First-principles data

Within r²SCAN+rVV10, C38H30Ge2O2Pt [P-1, no. 2] is found to have a valence-band separation Ev1 − Ev2 of 0.82 eV. Tl2Cu2S3 [Pnma, no. 62] was studied in r²SCAN, where its valence-band separation Ev1 − Ev2 equals 0.00 eV. Within r²SCAN+rVV10, C21H14O5 [P-1, no. 2] is found to have a valence-band separation Ev1 − Ev2 of 0.04 eV. Within r²SCAN+rVV10, BaCaMgBi2 [Cmc2_1, no. 36] is found to have a valence-band separation Ev1 − Ev2 of 0.30 eV.